Computed values

Crystal; Space group; Functional; Result
Mo2RhNi; Pmmm, no. 47; PET-OMat-S (machine-learned potential); "unit-cell volume 55.91 Å³; number of atoms in the cell 4"
Sc2InN3; Immm, no. 71; PET-OMAD-S (machine-learned potential); "cell volume 139.4 Å³; number of formula units Z 2; volume per atom 11.61 Å³"
BaCeBeSe4; P2_1/m, no. 11; r2SCAN+rVV10; "cell volume 361.6 Å³; number of atoms in the cell 14; volume per atom 25.83 Å³"
CsCl-type TlBr; -; PBE; cell volume (Z = 1) 66.56 Å³
Si3Ge2Sn; P3m1; PET-MAD-S 1.6 (machine-learned potential); conventional cell volume (12 atoms) 279.3 Å³
EuRh3B2; P6/mmm, no. 191; PBE; "cell volume 80.94 Å³; number of atoms in the cell 6"
Sr2RuCoSi2; P-4m2, no. 115; HSE06; conventional cell volume (6 atoms) 144.9 Å³
KRb5Au2Br4; C2/m, no. 12; HSE06; "unit cell volume 1021 Å³; number of formula units Z 2"
wurtzite AlN; P63mc; AM05; "volume of the unit cell 41.84 Å³; number of atoms in the cell 4"
HfTe3; P4/nmm; r²SCAN; "unit cell volume 231.4 Å³; number of formula units Z 2"
Ga2AlAs3; Cm; GFN1-xTB (tight binding); cell volume (Z = 4) 556.6 Å³
Cr3SiP; Cmcm; PBEsol; unit-cell volume (Z = 4) 256.2 Å³
Cu4Hg2SnGeSe8; Amm2, no. 38; PBEsol; "unit cell volume 755.0 Å³; number of formula units Z 2"
Cu2MgGeTe4; I-42m; HSE06+D3; "unit cell volume 434.4 Å³; number of formula units Z 2; volume per atom 27.15 Å³"
Sc2HfN; P3m1, no. 156; r²SCAN; "unit cell volume 1377 Å³; number of atoms in the cell 80"
TiTa7; P4/mmm; PET-OMat-S (machine-learned potential); "cell volume 144.9 Å³; number of atoms in the cell 8; volume per atom 18.11 Å³"
CaMgGe; F-43m; PBEsol+D3(BJ); "cell volume V (12 atoms) 291.1 Å³; volume per atom 24.26 Å³"
RaSr4; I4/m, no. 87; r²SCAN; "conventional cell volume 598.6 Å³; number of atoms in the cell 10; volume per atom 59.86 Å³"
LaYSb2Se6; Pmn2_1, no. 31; r²SCAN; unit-cell volume (Z = 2) 551.0 Å³
Sc2B2O5F2; I-42m, no. 121; r²SCAN; "unit cell volume 255.9 Å³; number of formula units Z 2; volume per atom 11.63 Å³"
PtPdNi2SiGe3; Pm, no. 6; optB88-vdW; unit cell volume (Z = 1) 122.0 Å³
LiPtAuIn4; P4/mmm; r²SCAN; "conventional cell volume 140.3 Å³; number of formula units Z 1"
In2Ga2N3Sb; R3m; LDA; "volume of the unit cell (hexagonal axes) 403.4 Å³; number of atoms in the cell 24"
NaBa4Bi3O12; Im-3m, no. 229; r²SCAN; "volume of the conventional unit cell 627.2 Å³; number of atoms in the cell 40; volume per atom 15.68 Å³"